Calculated properties

Task: estimate the r²SCAN+U result for Ni2MnO5B in #11.
Answer: current spin polarization P (maximized over direction) 0.00 %, maximum altermagnetic spin splitting 0.00 eV, average altermagnetic spin splitting 0.000 eV and altermagnetic (AM) stabilisation energy ΔE = min(E_non-AM) − min(EAM) -4.9 meV per magnetic atom

Task: estimate the r2SCAN result for Gd2Mo3O12 in C2/c (remark: not an altermagnet, but too close in energy to one to be ranked).
Answer: current spin polarization P (maximized over direction) 0.00 %, maximum altermagnetic spin splitting 0.00 eV and average altermagnetic spin splitting 0.000 eV